Simulation summary

NiCoFeV in Pmmm by WC (remark: doubtful) → total magnetic moment per atom 0.43 μB per atom
GaLaSe$_2$ in Cm by r2SCAN+rVV10 → rms vibrational amplitude of Se in the a direction at 298 K 0.092 angstrom, rms displacement of Se along the b axis at 298 K 0.091 angstrom, u$_{rms}$,∥c(Se, 298 K) 0.086 angstrom
Be$_2$SiS$_4$ in Pmn2$_1$ by hybrid DFT (HSE06) → calculated bandgap 4.07 eV
YHAt$_2$ in P6$_3$/mmc by r2SCAN shifted to the HSE06 gap with spin–orbit coupling → calculated onset energy in excess of the band gap E$_g$ 0.38 eV, photon energy at which the direct absorption coefficient reaches 10 μm⁻¹ 3.01 eV, direct optical absorption coefficient α at λ = 589 nm 0.00 per μm, photovoltaic efficiency limit of a 0.5 μm film from direct optical transitions 6.2 %